Ta<sub>5</sub>Ru<sub>6</sub>Sb [Immm, orthorhombic] by r²SCAN -> mean interband ε2 from 800 to 2500 nm 28
MgZrIn<sub>2</sub> [Cmmm, orthorhombic] by r²SCAN -> mean interband ε2 from 800 to 2500 nm 33